{"formula": "Rb3ScCr2Se6", "sg": "C2/m", "xc": "r2SCAN+rVV10", "energy above hull [meV/atom]": 19, "cohesive energy [eV/atom]": 3.87, "density [g/cm³]": 4.81}
{"formula": "KLaZr2O6", "sg": "Imm2", "xc": "HSE06 hybrid DFT", "energy of formation [eV/atom]": -3.36}